Calculated properties

| formula | space group | functional | states at Fermi level with spin-orbit coupling [per eV per atom] |
|---|---|---|---|
| AuIn3Sn2S8 | No. 160 | r2SCAN | 0.06 |
| ScMgPt2Ga4 | No. 38 | r2SCAN | 0.34 |